Calculated properties

TiTaMn₂ [No. 225] by r²SCAN => density of states at the Fermi level with spin-orbit coupling 0.49 per eV per atom, cohesive energy with SOC 4.79 eV per atom